{"formula": "KSrSb", "sg": "P4/nmm", "xc": "r2SCAN+rVV10", "energy offset between the first and second valence bands [eV]": 0.00}
{"formula": "Ag4InAl2", "sg": "P3m1", "xc": "r²SCAN", "ρ × λ (worst axis) [×10⁻¹⁶ Ω m²]": 19.3}